1. rhombohedral BaTeO₃ [R3m, rhombohedral]: DD-r2SCANH with spin-orbit coupling energy by which the lowest direct gap exceeds the band gap with the DD-r2SCANH functional 0.00 eV
2. BaUO3 [Pnma]: PBE site magnetic moment (max.) 1.60 μB, μ_0M_s 0.27 T, absolute spin polarisation at the Fermi level 100 %, ferromagnetic stabilization energy relative to the lowest competing magnetic order 17 meV per magnetic atom
3. orthorhombic Fe₃Zn intermetallic [Cmmm, orthorhombic]: r2SCAN ΔH_f 0.00 eV/atom
4. orthorhombic Eu₃Mg intermetallic [Immm, orthorhombic]: r2SCAN ρ_calc 5.34 g/cc, signed distance to the hull of all other phases (positive above) 14 meV per atom, cohesive energy 2.10 eV/atom, total DOS at the Fermi energy 1.12 per eV per atom
5. tetragonal MgPd₃ intermetallic [I4/mmm, tetragonal]: PBE ΔH_f -0.47 eV/atom
6. trigonal Li₈Ba intermetallic [P3̄m1, trigonal]: r2SCAN site magnetic moment (max.) 0.14 μB, μ_0M_s 0.03 T, absolute spin polarisation at the Fermi level 17 %, ferromagnetic stabilization energy relative to the lowest competing magnetic order 18 meV per magnetic atom
7. Ta3O6N [Cc]: r2SCAN V/N 11.9 Å3/atom
8. trigonal nickel zinc silicide (Ni₃Zn₂Si₄) [P3̄m1, trigonal]: r2SCAN ΔH_f -0.30 eV/atom